strontium ruthenium nitride (SrRuN3) in P2/m | r²SCAN | reflectance (450 nm) 46 % | reflectance (550 nm) 43 % | reflectance (633 nm) 41 % | reflectance (650 nm) 41 %
ordered Zr0.5Ti2.5Mn2 in P4/mmm | r²SCAN | reflectance (450 nm) 50 % | reflectance (550 nm) 50 % | reflectance (633 nm) 53 % | reflectance (650 nm) 54 %
Ba-Bi compound Ba4Bi3 in I-43d | r2SCAN+rVV10 | reflectance (450 nm) 32 % | reflectance (550 nm) 34 % | reflectance (633 nm) 38 % | reflectance (650 nm) 36 %
titanium iridium carbide (Ti6IrC4) in Cmcm | r²SCAN | reflectance (450 nm) 49 % | reflectance (550 nm) 50 % | reflectance (633 nm) 48 % | reflectance (650 nm) 49 %
Ti4IrGa in C2/m | r²SCAN | reflectance (450 nm) 51 % | reflectance (550 nm) 59 % | reflectance (633 nm) 58 % | reflectance (650 nm) 58 %
Ba-Au-Zn compound Ba3Au2Zn3 in Cmcm | r²SCAN | reflectance (450 nm) 51 % | reflectance (550 nm) 61 % | reflectance (633 nm) 65 % | reflectance (650 nm) 66 %
barium nickel carbide (Ba3NiC4) in C2/m | r²SCAN | reflectance (450 nm) 24 % | reflectance (550 nm) 34 % | reflectance (633 nm) 30 % | reflectance (650 nm) 32 %
cerium nickel phosphide (CeNi2P2) in I4/mmm | r²SCAN | reflectance (450 nm) 41 % | reflectance (550 nm) 47 % | reflectance (633 nm) 55 % | reflectance (650 nm) 56 %